Calculated properties

Crystal, Space group, System, Method, Remark, Result
Hf2In, "P63/mmc, No. 194", -, r²SCAN, -, λ at the reflectance dip 460 nm; reflectivity at the dip wavelength 45 %
CoGaIrNb, "F-43m, No. 216", -, r²SCAN, -, magnitude of the Co spin magnetic moment with spin-orbit coupling 1.74 Bohr magnetons; magnitude of the Ir spin magnetic moment with spin-orbit coupling 0.19 Bohr magnetons; spin contribution to the total magnetic moment with SOC 1.99 μB per formula unit
Cs2B12H12, Fm-3, "(110) surface, ending in H over 2 H, B and B2H2", r²SCAN, -, γ_surf 0.11 J/m^2
NaMoCl6, R-3, -, r²SCAN, -, lowest zone-centre optic mode frequency (negative when imaginary) -363.4 cm^-1
AuNO2F6, P2/m, -, HSE06+D3(BJ), -, lowest zone-centre optic mode frequency (negative when imaginary) 29.60 cm^-1
C2H16N4O18P2U2, P-1, -, r²SCAN+rVV10, -, 2p-projected electron count per O site in the occupied bands 4.6; occupied O 2p band centre relative to the VBM -2.41 eV
MnPt14Rh, "Amm2, No. 38", -, r²SCAN, -, PDOS(EF) of manganese 3d orbitals per eV per atom of Mn 0.26; PDOS(EF) of rhodium 4d orbitals per eV per atom of Rh 1.86; PDOS(EF) of platinum 5d orbitals per eV per atom of Pt 1.49
As2Sr2Zn, "Ibam, No. 72", -, r²SCAN+rVV10, -, energy spacing of the two uppermost valence bands 0.00 eV
CaLaSi3, "Cmcm, No. 63", -, r²SCAN, -, λ at the reflectance dip 480 nm; reflectivity at the dip wavelength 37 %
In2SBr, C2/m, -, r²SCAN+rVV10, -, calculated minimum direct band gap 1.55 eV
scandium metaphosphate, "Cc, No. 9", at 300 K, r²SCAN, -, frequency ω at which the normalized cumulative κL reaches 50% 55 cm^-1
Na2O6OsTl3, "C2/m, No. 12", -, HSE, -, calculated minimum direct band gap 0.16 eV
Fe2Ni5Pd5, "C2/m, No. 12", -, r²SCAN, -, V/N 12.7 Å3/atom
yuanjiangite (AuSn), -, "(10-10) surface, top layer Sn, then 2 Au", r²SCAN, -, direction-averaged surface stress (tensile positive) -0.3 N/m
Br6MgRb2Sr, "P21/c, No. 14", -, r²SCAN+rVV10, -, effective electron mass in the b direction 0.33 m₀; electron effective mass at 18° from the normal to the ab plane 0.34 m₀; electron effective mass in a direction tilted 18 degrees from the a axis 0.35 m₀
strontium titanium oxide, "R-3c, No. 167", "point defect Co_{Ti}, in the growth that favours it most", r²SCAN with HSE06 band edges, "further charges may be stable; By its imaginary polar vibration the perfect crystal would distort at 0 K, and these numbers are for the undistorted form", formation energy at the VBM for charge state 0 0.63 eV; formation energy at the VBM for charge state -1 1.86 eV; formation energy at the VBM for charge state -2 4.28 eV
B24LaY3, "Pmmm, No. 47", -, r²SCAN, -, small-sphere absorption in water over the 400–700 nm range 10 μm²/μm³; small-sphere absorption in water over the 700–1350 nm range 26 μm²/μm³
Ge2Th3, "P4/mbm, No. 127", (301) surface, r²SCAN, -, electron work function 3.21 eV
ordered SnTe0.2Se0.8, "C2/m, No. 12", -, r²SCAN+rVV10, -, modulus of rigidity 31.5 GPa; E-modulus 78.8 GPa; Poisson's ratio σ 0.25; density 6.21 g/cm³; incompressibility K 52.6 GPa; universal elastic anisotropy index 2.2
Ga3Pt2, "P-3m1, No. 164", -, r²SCAN, -, small-sphere absorption in water over the 400–700 nm range 13 μm²/μm³; small-sphere absorption in water over the 700–1350 nm range 7.1 μm²/μm³
amorphous Sb50S50, -, -, r²SCAN+rVV10, a learned potential made the glass, mean Born charge of S -2.25 e; mean Born charge of Sb 2.25 e
Co3Ga4Ir, "I4/mmm, No. 139", -, r²SCAN, -, mean Bader effective charge QB of Co -0.23 e; mean Bader effective charge QB of Ir -1.27 e; mean Bader effective charge QB of Ga 0.49 e
Ge2La5Zn, "I4/mcm, No. 140", -, r²SCAN, -, shortest Ge–Ge bond length 2.77 angstrom; shortest La–Ge bond length 3.12 angstrom; shortest La–Zn bond length 3.33 angstrom
HfMnSe3, "Ama2, No. 40", -, r²SCAN, -, average on-site plus induced spin moment μs per Mn 4.89 Bohr magnetons
AsIZn2, "I-42d, No. 122", -, r²SCAN+rVV10, -, modulus of rigidity 19 GPa; E-modulus 50 GPa
amorphous lanthanum zirconium oxide (Zr/(La+Zr) = 0.17), -, -, r²SCAN+rVV10, a learned potential made the glass; this method failed its lab check; its conductivities tend to be low, AF thermal conductivity at 300 K 0.765 W m-1 K-1; thermal diffusivity at 300 K 0.353 mm²/s
CaGe2Pd4, "P42/mnm, No. 136", -, r²SCAN, -, "4d-projected electron count per Pd site in the occupied bands 9.3; palladium 4d band centre (filled states only, Fermi level at zero) -3.30 eV; 4s-projected electron count per Ge site in the occupied bands 1.5; germanium 4s band centre (filled states only, Fermi level at zero) -9.20 eV; 4p-projected electron count per Ge site in the occupied bands 2.9; germanium 4p band centre (filled states only, Fermi level at zero) -3.69 eV"
AuK3O2, "Ibam, No. 72", -, HSE, -, calculated Eg 3.53 eV
WB/AlSb(110) interface, -, -, r²SCAN with HSE06 band edges, this method failed its lab check, φBn 0.69 eV; φBp 0.88 eV
La4PtS7, "C2/m, No. 12", -, r²SCAN, -, density of states at the Fermi level 0.20 per eV per atom
SrLa2Mg9, R-3m, -, r²SCAN, -, average atomic basin volume of strontium from Bader analysis 23.9 Å3; average atomic basin volume of lanthanum from Bader analysis 32.2 Å3; average atomic basin volume of magnesium from Bader analysis 27.8 Å3
CsBe2Cl5, C2, -, r²SCAN+rVV10, -, hole mass along the b-axis 4.7 m₀; mh at 3° to the (100) plane normal 8.9 m₀; hole effective mass at 3 degrees from the crystallographic c direction 18 m₀